First-principles data

Calculations on Ta4CrMn (space group P4/mmm) with r²SCAN yield a L* of 81, a CIELAB a* (+ red, − green) of 0.00, a yellowness (b*) of -1 and a chroma (C*_ab) of 1.
Calculations on La₂RhSi₃ (space group P6/mmm) with r²SCAN yield a Drude plasma energy of 2.7 eV, a v_F,rms of 0.43 ×10⁶ m/s, an ω_log of 17 meV, a root-mean-square phonon energy ħω_2 weighted by electron–phonon coupling of 22 meV, a product λ⟨ω²⟩ of electron-phonon coupling strength and mean-square phonon energy of 140 meV² and a λ-weighted median phonon energy of 16 meV.
Calculations on PtCu3 (space group Pmm2) (-3% uniaxial strain along [010], other dimensions held) with GGA-PBEsol yield a DOS within ~0.2 eV of E_F of 0.340 states/eV per atom, a ⟨v_F⟩ of 6.138 10⁵ m/s and an axial stress under uniaxial loading (tensile positive) of -10.80 GPa.
With r²SCAN, we obtain for L10 CoNi (remark: doubtful: it includes the strain energy of another functional's geometry) an alloy formation energy referenced to the Fm-3m phases of nickel and cobalt of -15.67 meV/atom.
Calculations on non-crystalline Te₆₆As₁₆Ge₁₁Si₇ with a learned potential yield a density ρ of 5.122 g/cm^3, a number density of 29.055 atoms/nm³ and an average coordination number of 2.612.
Calculations on a complex of Si substituting for Hf and Sr substituting for Hf in monoclinic hafnia (space group P2₁/c) with HSE (remark: some electrons of Si_Hf–Sr_Hf(-4) may be the host's own) yield a (2-/4-) level relative to the valence band maximum of 5.46 eV and a (2-/4-) level's depth below the conduction band minimum of 0.23 eV.
Calculations on Rb2SrPuO4 (space group P2/m) with r²SCAN yield a cell volume per atom of 19 Å3/atom.
With r²SCAN, we obtain for CaBiRuO₆ (space group P-31c) (at 600 K) a heat-carrier mean free path (median) of 17 nm, a median group velocity of heat-carrying phonons of 2.5 km/s and a thermal-conductivity-weighted median phonon lifetime of 6.3 ps.
Calculations on PbBi₂O₆ (space group P4₂/mnm) with r²SCAN yield an unscreened plasma energy of the conduction electrons of 1.88 eV, an unscreened plasma energy (minimum over polarisation directions) of 1.65 eV, a first (lowest) plasmon energy of 17.35 eV, an absorptance averaged over the solar spectrum in the opaque limit of 74 %, a visible transmittance T_vis at a film thickness of 10 nm of 77 % and a width of the photon-energy range with hyperbolic dispersion of 0.00 eV.
With r2SCAN with HSE06 band edges, we obtain for Cr substituting for Cd in CsRb₂CdH₅ (space group I4/mcm) (in equilibrium with the phases into which the crystal would decompose) a formation energy (E_F = E_g/2) of 1.26 eV.
Calculations on Ca₉Sn₃N₂ (space group P-3m1) with r²SCAN yield a calcium phonon band centre of 169 cm-1, a tin phonon band centre of 86 cm-1 and a nitrogen phonon band centre of 385 cm-1.
Calculations on InAlGa₂As₄ (space group Amm2) with WC yield an enthalpy of mixing ΔH_mix from the Amm2 end members InAl₃As₄ and InGa₃As₄ of 3.172 meV/atom.
With r²SCAN, we obtain for Mg₅WRh₆ (space group Immm) an average volume of magnesium atoms by Bader partitioning of 5.1 Å3, an average volume of tungsten atoms by Bader partitioning of 14.4 Å3 and an average volume of rhodium atoms by Bader partitioning of 22.8 Å3.
With r2SCAN with HSE06 band edges, we obtain for Mg substituting for In in InAl₃P₄ (space group P-43m) a (0/-) level relative to the valence band maximum of 0.14 eV and a (0/-) level's depth below the conduction band minimum of 2.27 eV.
With r²SCAN, we obtain for SrRhSi₂ (space group Cmcm) a silicon electric field gradient (V_zz) of 2.87 ×10²¹ V/m² and an EFG asymmetry (Si) of 0.40.
With r²SCAN, we obtain for CaZn2As2 (space group P-3m1) a Ca RMS displacement per axis at 0 K of 0.053 angstrom, a Zn RMS displacement per axis at 0 K of 0.048 angstrom and an As RMS displacement per axis at 0 K of 0.041 angstrom.
With r²SCAN, we obtain for Pd₆BiTe (space group P4/mmm) a L* of 83, a CIELAB a* (+ red, − green) of 0.00, a yellowness (b*) of 3 and a chroma (C*_ab) of 3.
With r²SCAN, we obtain for Tb₃O₂(SeO₃)₂Cl (space group Pnma) a selenium electric field gradient (V_zz) of -35.9 ×10²¹ V/m², an EFG asymmetry (Se) of 0.06, a chlorine electric field gradient (V_zz) of -2.44 ×10²¹ V/m², an EFG asymmetry (Cl) of 0.20, a Cl quadrupolar coupling magnitude of 4.82 MHz and a highest Cl NQR frequency of 2.43 MHz.
With GGA-PBEsol, we obtain for Rb₃Tl₂InO₆ (space group C2/m) a ΔH_f of -1.2 eV/atom.
Calculations on Ca₂CuIrN₂ (space group Pmmm) with HSE yield a calculated band gap with SOC of 0.00 eV.
With r2SCAN+rVV10, we obtain for Au₂RuTe₃ (space group Cm) a cell volume per atom of 23 Å3/atom.
With r²SCAN, we obtain for the O 1s core level of YCuO3 (space group Pbcm) (reference: IrO2, in space group 136) a binding energy E_B (E_VBM = 0) of 527.81 eV, a core-level shift of -2.19 eV, an initial-state CLS of -3.01 eV and a BE shift due to core-hole screening of 0.82 eV.
With r²SCAN, we obtain for Nd4Mg7Ge6 (space group C2/m) (remark: 4f moments left out) a magnetic moment per atom of 0.0 μ_B/atom.
Calculations on Cr(SO₄)F (space group P-1) with r2SCAN+U yield an energy separation to the next valence band of the same spin of 0.05 eV.